DFT results

r2SCAN gives La2Rh4PdGe3 (lanthanum rhodium palladium germanide) (P-4m2) a distance between the nearest rhodium and germanium atoms of 2.44 Å, a distance between the nearest rhodium and palladium atoms of 2.63 Å and a distance between the nearest lanthanum and rhodium atoms of 3.12 Å.
r2SCAN+rVV10 gives RbKCdBr4 (rubidium potassium cadmium bromide) (P2_1/m) a distance between the nearest cadmium and bromine atoms of 2.58 Å, a distance between the nearest potassium and bromine atoms of 3.29 Å and a distance between the nearest rubidium and bromine atoms of 3.36 Å.
r2SCAN gives BiSc2NpO8 (bismuth scandium neptunium oxide) (Cmmm) a distance between the nearest neptunium and oxygen atoms of 2.04 Å, a distance between the nearest scandium and oxygen atoms of 2.09 Å and a distance between the nearest bismuth and oxygen atoms of 2.16 Å.
r2SCAN predicts that Zr2RhAu6 intermetallic (C2/m) has a distance between the nearest zirconium and rhodium atoms of 2.72 Å and a shortest Au–Au bond length of 2.80 Å.
r2SCAN predicts that lanarkite (dilead oxide sulfate) has a distance between the nearest sulfur and oxygen atoms of 1.48 Å and a distance between the nearest lead and oxygen atoms of 2.29 Å.
r2SCAN+rVV10 gives CaLuCuTe3 (calcium lutetium copper telluride) (P2_1/m) a distance between the nearest copper and tellurium atoms of 2.66 Å, a distance between the nearest lutetium and tellurium atoms of 2.96 Å and a distance between the nearest calcium and tellurium atoms of 3.17 Å.
r2SCAN+rVV10 predicts that CsBiN (C2/m) has a shortest N–N bond length of 1.12 Å, a distance between the nearest cesium and nitrogen atoms of 3.17 Å and a shortest Bi–Bi bond length of 3.21 Å.
r2SCAN gives TiTaSi2Sb2 (P4mm) a shortest Si–Si bond length of 2.57 Å, a distance between the nearest titanium and silicon atoms of 2.67 Å, a distance between the nearest tantalum and silicon atoms of 2.68 Å, a distance between the nearest titanium and antimony atoms of 2.80 Å and a distance between the nearest tantalum and antimony atoms of 2.85 Å.
r2SCAN gives Li4GaAl3O8 (lithium gallium aluminum oxide) (R-3m) a distance between the nearest aluminum and oxygen atoms of 1.91 Å, a distance between the nearest gallium and oxygen atoms of 1.97 Å and a distance between the nearest lithium and oxygen atoms of 2.08 Å.
r2SCAN gives Ti2BC (Cmcm) a shortest B–B bond length of 1.80 Å and a distance between the nearest titanium and carbon atoms of 2.07 Å.
r2SCAN predicts that AgZnPO4 (I-4) has a distance between the nearest phosphorus and oxygen atoms of 1.54 Å, a distance between the nearest zinc and oxygen atoms of 1.95 Å and a distance between the nearest silver and oxygen atoms of 2.38 Å.
r2SCAN+U predicts that Ti4O5 (titanium oxide) (I4/m) has a distance between the nearest titanium and oxygen atoms of 2.04 Å.
r2SCAN predicts that Hf2NiP2 (hafnium nickel phosphide) (P6_3/mmc) has a distance between the nearest nickel and phosphorus atoms of 2.15 Å and a distance between the nearest hafnium and phosphorus atoms of 2.58 Å.
r2SCAN predicts that TlAs3O8 (P-3) has a distance between the nearest arsenic and oxygen atoms of 1.63 Å and a distance between the nearest thallium and oxygen atoms of 2.98 Å.
r2SCAN predicts that Y2CuAgGa2 intermetallic (P3m1) has a distance between the nearest copper and gallium atoms of 2.57 Å, a distance between the nearest silver and gallium atoms of 2.58 Å, a distance between the nearest yttrium and gallium atoms of 3.02 Å and a distance between the nearest yttrium and copper atoms of 3.07 Å.
r2SCAN predicts that SrCa14Y intermetallic (Amm2) has a shortest Ca–Ca bond length of 3.86 Å, a distance between the nearest calcium and yttrium atoms of 3.88 Å and a distance between the nearest strontium and calcium atoms of 3.91 Å.